First-principles data

- Al3O4F [Cc]: r2SCAN meta-GGA square root of the per-axis mean-square displacement (MSD) of Al at 298 K 0.057 Å, square root of the per-axis mean-square displacement (MSD) of O at 298 K 0.061 Å, square root of the per-axis mean-square displacement (MSD) of F at 298 K 0.072 Å
- Ba6N2Te3 [R-3c]: r2SCAN+rVV10 square root of the per-axis mean-square displacement (MSD) of Ba at 298 K 0.119 Å, square root of the per-axis mean-square displacement (MSD) of N at 298 K 0.115 Å, square root of the per-axis mean-square displacement (MSD) of Te at 298 K 0.116 Å
- half-Heusler ErAuSn [F-43m]: r2SCAN meta-GGA square root of the per-axis mean-square displacement (MSD) of Er at 298 K 0.078 Å, square root of the per-axis mean-square displacement (MSD) of Au at 298 K 0.083 Å, square root of the per-axis mean-square displacement (MSD) of Sn at 298 K 0.077 Å
- Ba3MnNb2O9 [P-3m1]: r2SCAN+U square root of the per-axis mean-square displacement (MSD) of Ba at 298 K 0.082 Å, square root of the per-axis mean-square displacement (MSD) of Mn at 298 K 0.072 Å, square root of the per-axis mean-square displacement (MSD) of Nb at 298 K 0.058 Å, square root of the per-axis mean-square displacement (MSD) of O at 298 K 0.092 Å
- hafnium tin oxide Hf3SnO8 [P2]: r2SCAN meta-GGA square root of the per-axis mean-square displacement (MSD) of Hf at 298 K 0.059 Å, square root of the per-axis mean-square displacement (MSD) of Sn at 298 K 0.056 Å, square root of the per-axis mean-square displacement (MSD) of O at 298 K 0.074 Å
- Ba2YOsO6 [Fm-3m]: r2SCAN meta-GGA square root of the per-axis mean-square displacement (MSD) of Ba at 298 K 0.084 Å, square root of the per-axis mean-square displacement (MSD) of Y at 298 K 0.058 Å, square root of the per-axis mean-square displacement (MSD) of Os at 298 K 0.049 Å, square root of the per-axis mean-square displacement (MSD) of O at 298 K 0.093 Å
- KBiW2O8 (potassium bismuth tungstate) [C2/c]: r2SCAN meta-GGA square root of the per-axis mean-square displacement (MSD) of K at 298 K 0.141 Å, square root of the per-axis mean-square displacement (MSD) of Bi at 298 K 0.089 Å, square root of the per-axis mean-square displacement (MSD) of W at 298 K 0.072 Å, square root of the per-axis mean-square displacement (MSD) of O at 298 K 0.102 Å
- Cu2CdSiTe2S2 [C2]: r2SCAN meta-GGA square root of the per-axis mean-square displacement (MSD) of Cu at 298 K 0.132 Å, square root of the per-axis mean-square displacement (MSD) of Cd at 298 K 0.128 Å, square root of the per-axis mean-square displacement (MSD) of Si at 298 K 0.093 Å, square root of the per-axis mean-square displacement (MSD) of Te at 298 K 0.101 Å, square root of the per-axis mean-square displacement (MSD) of S at 298 K 0.101 Å